Computed values

| Formula | Space group | Method | Remark | Total magnetic moment [μB per formula unit] |
|---|---|---|---|---|
| Y4Fe3O12 | P-1, #2 | r²SCAN+U | the magnetic order is undecided | 0.00 |
| Fe2Co3Ge | C2/m | PBEsol+SOC | another spin order may be lower | 9.07 |
| MnCu5P | P4/mmm, #123 | DFT-LDA | another spin order may be lower | 4.03 |
| FeCo3 | P63/mmc | DFT (r2SCAN) | - | 8.19 |